crystal; space group; theory; result
CaLa14Sc; P4/mmm; r2SCAN; "unit-cell volume 601.3 Å³; number of atoms in the cell 16; volume per atom 37.58 Å³"
Al3NiTa2; No. 194; rev-vdW-DF2; "unit-cell volume 175.9 Å³; number of formula units Z 2"